| compound | space group | case | method | result |
|---|---|---|---|---|
| BaVO3(IO3) | P1 | - | HSE | computed least direct gap 4.20 eV; computed band gap with spin-orbit coupling 4.00 eV; computed least direct gap with spin-orbit coupling 4.19 eV |
| PtTl2 | I4/mcm, No. 140 | - | r²SCAN | shear modulus 22.3 GPa; Young's modulus 60.8 GPa; Poisson ratio 0.36; density 14.8 g/cm³; hydrostatic bulk modulus 74.2 GPa; universal anisotropy index 0.65 |
| Au3Li | P4/mmm, No. 123 | - | HSE | energy of formation -0.2 eV/atom |
| CdC4N2H4Cl2 | C2/m | H vacancy, in equilibrium with the phases into which the crystal would decompose | r2SCAN+rVV10 with HSE06 band edges | formation energy with Fermi level at valence band top (charge +1) -0.51 eV; formation energy with Fermi level at valence band top (charge 0) 1.99 eV; formation energy with Fermi level at valence band top (charge -1) 5.53 eV |
| MgAgAu4Zn2 | R-3m, No. 166 | - | r²SCAN | states at Fermi level with spin-orbit coupling 0.26 per eV per atom |
| CaMgAl3 | I-4m2 | - | r²SCAN | electrons per atom (filled shells, Al 3p) 2.8; band centre from the Fermi level (filled shells, Al 3p) -2.64 eV |
| La2TiP2N6 | R-3m, No. 166 | - | r²SCAN | energy above hull 80 meV/atom; cohesive energy 5.72 eV/atom; density 5.62 g/cm³ |
| La8SnSb3Te4 | R-3m, No. 166 | - | r2SCAN+rVV10 | plasma frequency 3.56 eV; rms Fermi velocity 6.70 ×10⁵ m/s; resistivity times mean free path 26.5 ×10⁻¹⁶ Ω m²; lowest plasma frequency 3.55 eV; highest plasma frequency 3.56 eV; resistivity times mean free path along best axis 26.5 ×10⁻¹⁶ Ω m² |
| Ag2HfWO6 | Fm-3m | - | GGA-PBEsol | volume 12 Å³/atom |
| Mn2TaSe4 | P-1 | - | r²SCAN | plasma frequency 0.55 eV; rms Fermi velocity 2.05 ×10⁵ m/s; resistivity times mean free path 361 ×10⁻¹⁶ Ω m²; lowest plasma frequency 0.37 eV; highest plasma frequency 0.72 eV; resistivity times mean free path along best axis 255 ×10⁻¹⁶ Ω m² |
| Sc3CoGa3Sn2 | P-62m, No. 189 | - | r²SCAN | states at the Fermi level 0.37 per eV per atom |
| In2SeS | P3m1, No. 156 | n-type conduction | HSE06+SOC | Seebeck coefficient at 900 K (doping 1e+18 per cm³) -491 μV/K; Seebeck coefficient at 900 K (doping 1e+19 per cm³) -305 μV/K; Seebeck coefficient at 900 K (doping 1e+20 per cm³) -175 μV/K |